Crystal & Space group & Case & Method & Result \\
\hline
ZnMnCrS$_{4}$(001) surface & Imma, No. 74 & terminated by Cr$_{2}$S$_{4}$ over Zn and, on the other side, terminated by Zn over 2 S & r2SCAN meta-GGA & mean surface energy 0.63 J/m²; mean tensile surface stress averaged over directions 0.6 N/m \\
TiV3O8 & Cc & - & r2SCAN+U shifted to the HSE06 gap & theoretical onset above band gap 0.45 eV; onset of direct absorption at 10 per μm 2.43 eV; direct absorption at 589 nm 0.00 per μm; efficiency of an ideal solar cell 0.5 μm thick by direct absorption 12.3 % \\
Fm-3m RbF(100) on P21/c Ba2Bi2O5(100) & - & - & r2SCAN+rVV10 & work of separation 0.200 J/m²; shortest distance across 2.57 Å; interface dipole -1.22 eV \\
LiMnPuO$_{6}$ & P$\bar{3}$1c, No. 163 & - & HSE06 hybrid DFT & theoretical least direct gap 2.58 eV \\
BiCu3O6 & Cmmm & - & HSE06 hybrid DFT & theoretical gap of one spin 1.86 eV \\
Ca3SnH2 & Cmcm & electrons & HSE06 + SOC & Seebeck coefficient at 300 K (doping 1e+18 per cm³) -363 μV/K; Seebeck coefficient at 300 K (doping 1e+19 per cm³) -176 μV/K; Seebeck coefficient at 300 K (doping 1e+20 per cm³) -51 μV/K \\
Zr$_{2}$AgAl & I4/mmm, No. 139 & - & r2SCAN meta-GGA & unscreened plasma energy of free electrons 4.67 eV; least unscreened plasma energy over polarisations 3.87 eV; lowest plasmon 14.62 eV; sunlight absorbed by an opaque piece 42 %; daylight through a 10 nm film 31 %; width of hyperbolic range 0.00 eV \\
TlSbBr$_{6}$ & C2/m, No. 12 & - & r2SCAN meta-GGA & lowest optical phonon at the zone centre (negative if imaginary) 16.51 cm⁻¹; mean electronic relative permittivity 3.924; long-wavelength refractive index (mean over directions) 1.981 \\